* CuMnSb [I-4m2, tetragonal]: DFT-PBE net moment per formula unit 0.00 μB
* Fe3Pt2Ni5 [P4/mmm, tetragonal]: DFT-HSE06 (remark: another spin order may be lower) magnetic moment 14.50 μB/formula unit
* Sr3AuPO2 [Pmma, orthorhombic]: DFT-r2SCAN total spin moment per formula unit 0.00 μB
* Lu2RuSn2 [Pbam]: DFT-r2SCAN magnetic moment 0.00 μB/formula unit
* V2Se3 [P-31c]: DFT-PBEsol (remark: doubtful: it relaxed to a cell whose proportions differ from the given one's by over 8%; another spin order may be lower) magnetic moment 1.00 μB/formula unit
* Ga7TcSi7O24(PO4) [P1, triclinic]: DFT-r2SCAN (remark: the magnetic order is undecided) net magnetic moment 5.00 μB/formula unit
* zircon-type ZrSiO4: r2SCAN+rVV10 total magnetic moment 0.00 μB per formula unit
* Si2O3Cl2 [P321]: BEEF-vdW total spin moment per formula unit 0.00 μB
* corundum-type V2O3 [R-3c, rhombohedral]: vdW-DF-cx magnetic moment 0.00 μB per formula unit
* Fe3Co2Pt [P2/m]: DFT-r2SCAN (remark: another spin order may be lower) total magnetic moment 13.29 μB/formula unit
* Cs3AuSn4 [Pmmn, orthorhombic]: r2SCAN+rVV10 magnetic moment 0.00 μB/formula unit
* 1T-CrTe2 [P-3m1]: B3LYP (remark: in its own antiferromagnetic order) net moment per formula unit 0.00 μB
* PdZn3 [I4/mmm, tetragonal]: DFT-r2SCAN total spin moment 0.00 μB per formula unit
* Zr4CoAg [P4/mmm, tetragonal]: DFT-PBEsol (remark: other calculations of this phase find no net moment) magnetic moment 0.51 μB per formula unit
* L12 FeNi3: r2SCAN+rVV10 total magnetic moment 5.24 μB per formula unit
* U2Cu4P5 [I4/mmm]: PBEsol+D3(BJ) (remark: another spin order may be lower) total magnetic moment 2.29 μB per formula unit